DFT results

| crystal | space group | method | remark | total spin moment [μB/formula unit] |
|---|---|---|---|---|
| Sr₃ZrMoO₇ | I4mm | WC | another spin order may be lower | 0.82 |
| ScSn2NbO6 | R3 | r2SCAN+rVV10 | - | 0.00 |
| K6HgCl8 | Fm-3m | r2SCAN+rVV10 | - | 0.00 |
| GdS2 | P21/c | PBEsol | other calculations of this phase find no net moment | 7.00 |
| CeNi₄Zn | P-6m2 | r2SCAN | the magnetic order is undecided | 0.16 |
| CsRuO3 | P-6m2 | r2SCAN | - | 0.00 |
| MnV2O4 | Fd-3m | WC | not the ground state | 8.73 |
| Li3TaO4 | I-43m | HSE06 | - | 0.00 |
| MgNb₂Co₃Sb₃ | P3m1 | PBE | - | 0.00 |
| Sc2InO | Cmcm | r2SCAN | - | 0.00 |
| Zr4MoZn3 | P4/mmm | r2SCAN | - | 0.00 |
| InCoO3 | Pm-3m | r2SCAN | - | 0.00 |
| ErFe₆Al₆ | Immm | r2SCAN | 4f moments left out; the magnetic order is undecided | 12.04 |
| BaMg₃Al₂Si₂O₁₀F₂ | C2 | HSE06 | - | 0.00 |
| CuInCl₄ | P-42c | r2SCAN | - | 0.00 |
| Hf₇ZrV₆Fe₆W₄ | R3m | PBEsol | another spin order may be lower | 4.72 |
| Cs₂S | P-3m1 | r2SCAN+rVV10 | - | 0.00 |
| TaCrC₂ | P4/mmm | WC | another spin order may be lower | 2.06 |
| MnIr2Ga | P4/mmm | BLYP | other calculations of this phase find no net moment | 4.00 |
| LaCu₂Si₂ | I4/mmm | r2SCAN | - | 0.00 |
| 1T-IrTe₂ | - | rev-vdW-DF2 | - | 0.00 |
| TiMnOsSi | F-43m | PBE | - | 0.87 |
| Rb₃W₂O₈ | C2/c | r2SCAN | the magnetic order is undecided | 1.00 |
| FeAg₂ | Pnma | r2SCAN | another spin order may be lower | 2.93 |